Calculated properties

Holes in Sc2O2S [P-3m1] was studied in r²SCAN + SOC, where its thermopower S with 1e+18 carriers/cm³ at 300 K equals 586 μV/K, its thermopower S with 1e+19 carriers/cm³ at 300 K equals 390 μV/K, its thermopower S with 1e+20 carriers/cm³ at 300 K equals 209 μV/K and its thermopower S with 1e+21 carriers/cm³ at 300 K equals 59 μV/K.
Holes in Cs2Al2O(AsO4)2 [P-1] was studied in HSE06 + SOC (remark: The holes are so heavy that they may hop rather than move in bands, which the calculation assumes), where its thermopower S with 1e+18 carriers/cm³ at 300 K equals 776 μV/K, its thermopower S with 1e+19 carriers/cm³ at 300 K equals 578 μV/K, its thermopower S with 1e+20 carriers/cm³ at 300 K equals 380 μV/K and its thermopower S with 1e+21 carriers/cm³ at 300 K equals 181 μV/K.
Within HSE06 + SOC, holes in Ba2AlSbO6 [Fm-3m] is found to have a thermopower S with 1e+18 carriers/cm³ at 300 K of 723 μV/K, a thermopower S with 1e+19 carriers/cm³ at 300 K of 525 μV/K, a thermopower S with 1e+20 carriers/cm³ at 300 K of 329 μV/K and a thermopower S with 1e+21 carriers/cm³ at 300 K of 146 μV/K.
Within r²SCAN + SOC, electrons in CaAlH5 [P2_1/c] is found to have a thermopower S with 1e+18 carriers/cm³ at 300 K of -461 μV/K, a thermopower S with 1e+19 carriers/cm³ at 300 K of -266 μV/K and a thermopower S with 1e+20 carriers/cm³ at 300 K of -102 μV/K.